Calculated properties

| compound | symmetry | functional | remark | result |
|---|---|---|---|---|
| AcAsTe3S | #129 | r²SCAN+rVV10 | - | cell volume (Z = 2) 346.8 Å³; volume per atom 28.90 Å³ |
| Ga5Al3N3As5 | #156 | LDA | - | cell volume 281.1 Å³; number of atoms in the cell 16; volume per atom 17.57 Å³ |
| GeNbCSn | #25 | PET-OMat-S (machine-learned potential) | doubtful: it relaxed to a cell whose proportions differ from the given one's by over 8% | cell volume 81.01 Å³; number of atoms in the cell 4 |
| 4H-germanium | - | Tersoff (force field) | - | cell volume 181.0 Å³; number of atoms in the cell 8; volume per atom 22.63 Å³ |
| Ba3Pb5O8 | #107 | rSCAN | - | cell volume 639.2 Å³; number of formula units Z 2 |
| M-yttrium tantalate | - | r2SCAN | - | cell volume (24 atoms) 294.3 Å³ |
| ordered InSe0.125S0.125Te0.75 | #35 | PET-MAD-S 1.6 (machine-learned potential) | - | cell volume 1018 Å³; number of atoms in the cell 32 |
| Li3Co(BO3)2 | #2 | r²SCAN+U | - | cell volume (24 atoms) 233.3 Å³ |
| ZnS (zinc sulfide) | #181 | Stillinger-Weber (force field) | doubtful: it relaxed to a cell whose proportions differ from the given one's by over 8% | cell volume (6 atoms) 111.0 Å³ |
| Mg4SSe2Te | P3m1 | PET-OMAD-S (machine-learned potential) | - | cell volume (8 atoms) 214.6 Å³; volume per atom 26.82 Å³ |
| Cd4SeS3 | #38 | MACE-MPA-0 (machine-learned potential) | - | cell volume 458.3 Å³; number of formula units Z 2 |
| monoclinic tungsten trioxide | #14 | PET-OMat-S (machine-learned potential) | doubtful | cell volume (32 atoms) 458.4 Å³; volume per atom 14.32 Å³ |
| W4B3 | #12 | PET-OMat-S (machine-learned potential) | - | cell volume 163.3 Å³; number of atoms in the cell 14 |
| NiAs-type PtSn | P63/mmc | HSE06 | - | cell volume 80.71 Å³; number of formula units Z 2 |
| Li2CaSrH6 | P4/mmm | PET-OMat-S (machine-learned potential) | - | cell volume 102.6 Å³; number of formula units Z 1 |
| LaPt3Al2 | #191 | r²SCAN-L | - | cell volume (Z = 1) 110.1 Å³ |
| K2CdTiO4 | #82 | MACE-MPA-0+D3(BJ) (machine-learned potential) | - | cell volume 286.2 Å³; number of formula units Z 2 |
| ordered WS0.5Se0.5Te | #156 | LDA | - | cell volume 125.9 Å³; number of atoms in the cell 6 |
| L12 LaTl3 | #221 | PBEsol | - | cell volume (Z = 1) 110.0 Å³ |
| GaBAs2 | #115 | PET-OMAD-S+D3(BJ) (machine-learned potential) | - | cell volume (Z = 1) 69.31 Å³ |
| Rb2MgCdF6 | #225 | PBEsol+D3 | - | cell volume 597.1 Å³; number of formula units Z 4; volume per atom 14.93 Å³ |
| CeTb2N3 | #164 | r2SCAN | - | cell volume 92.22 Å³; number of atoms in the cell 6 |
| Nb4C3Sb2 | #166 | r²SCAN+rVV10 | - | cell volume (hexagonal axes, 27 atoms) 431.2 Å³; volume per atom 15.97 Å³ |
| Au2Bi3 | #194 | PBEsol | - | cell volume 267.3 Å³; number of atoms in the cell 10 |
| GdRhGa | #12 | PBEsol | - | cell volume (Z = 4) 236.0 Å³; volume per atom 19.67 Å³ |
| BaMn2Bi2 | I4/mmm | MACE-MPA-0 (machine-learned potential) | not the ground state | cell volume 280.3 Å³; number of formula units Z 2 |
| Sc3Sb2Te | P-3m1 | r2SCAN | - | cell volume 153.2 Å³; number of formula units Z 1 |
| GaAlAs2 | P3m1 | PET-OMAD-S+D3(BJ) (machine-learned potential) | - | cell volume (12 atoms) 265.5 Å³ |
| La2PtAu | #123 | r2SCAN | - | cell volume 102.4 Å³; number of formula units Z 1 |
| Ag2FeBr4 | #65 | PBEsol | - | cell volume 350.7 Å³; number of atoms in the cell 14 |
| C2H6N8O3Pb | #14 | r²SCAN+rVV10 | - | cell volume 826.4 Å³; number of formula units Z 4 |
| TaMoN2 | #25 | PBEsol | - | cell volume (Z = 1) 41.09 Å³ |